First-principles data

r²SCAN+rVV10 gives Sc4Bi2PSe (P4/mmm) an electronic density of states near the Fermi level (within about 0.2 eV) of 0.288 states/eV per atom. r²SCAN+D4 predicts that CTe₂ (Cmce) (under an applied pressure of 3 GPa) has an electronic density of states near the Fermi level (within about 0.2 eV) of 0.095 states/eV per atom. BEEF-vdW gives CoCuAl₂ (P4/mmm) (using the RuCuAl₂ cell parameters) an electronic density of states near the Fermi level (within about 0.2 eV) of 0.344 states/eV per atom, an average vF of 6.455 10⁵ m/s, a spin polarization P close to the Fermi level of -9.60 % and a maximum spin magnetic moment on a single atom of 0.749 μB. DFT-HSE06 gives HfZrCu₂ (P4mm) an electronic density of states near the Fermi level (within about 0.2 eV) of 0.474 states/eV per atom and an average vF of 5.440 10⁵ m/s. DFT-PBEsol predicts that Cd₉Li (P4/mmm) (using the Ag₉Li cell parameters) has an electronic density of states near the Fermi level (within about 0.2 eV) of 0.295 states/eV per atom. LDA+U predicts that MnPd₂PtO₆ (Cmmm) ((001)-plane biaxial strain: +1.5%, cell clamped out of plane) has an electronic density of states near the Fermi level (within about 0.2 eV) of 0.413 states/eV per atom, a spin polarization P close to the Fermi level of -10.23 % and a maximum spin magnetic moment on a single atom of 4.458 μB. DFT-PBEsol predicts that SnGePb4 (Cm) (at 4 GPa) has an electronic density of states near the Fermi level (within about 0.2 eV) of 0.182 states/eV per atom. HSEsol predicts that CaRu2Sb2 (I4/mmm) has an electronic density of states near the Fermi level (within about 0.2 eV) of 0.249 states/eV per atom. EV93 predicts that Fe3Co4Ga2 (P-3m1) has an electronic density of states near the Fermi level (within about 0.2 eV) of 0.398 states/eV per atom, a spin polarization P close to the Fermi level of -17.09 % and a maximum spin magnetic moment on a single atom of 2.755 μB. mBEEF gives a (100)-oriented surface of ScPdAg (I4mm) (8.5-Å-thick slab) (remark: doubtful) an electronic density of states near the Fermi level (within about 0.2 eV) of 0.476 states/eV per atom. MS-B86bl gives SbB₂NAs₂ (Imm2) (under an applied pressure of 3 GPa) an electronic density of states near the Fermi level (within about 0.2 eV) of 0.224 states/eV per atom. DFT (LDA) predicts that Ti3Pb5 (Pmmm) has an electronic density of states near the Fermi level (within about 0.2 eV) of 0.695 states/eV per atom. DFT-HSE06 gives ScHfSn (P4/nmm) an electronic density of states near the Fermi level (within about 0.2 eV) of 0.381 states/eV per atom. OFR2 predicts that Ti₂RhC (P6₃/mmc) (using the V₂RhC cell parameters) has an electronic density of states near the Fermi level (within about 0.2 eV) of 0.439 states/eV per atom. MS-PBEl predicts that Ni₃CuAl₂ (P3m1) has an electronic density of states near the Fermi level (within about 0.2 eV) of 0.697 states/eV per atom. LAK predicts that Pd₄Se (P-42₁c) has an electronic density of states near the Fermi level (within about 0.2 eV) of 0.459 states/eV per atom.